DFT results

Within r2SCAN+rVV10 with HSE06 band edges, Pb(001) in contact with TiO2-terminated SrTiO3(001) is found to have an electron barrier of 0.32 eV.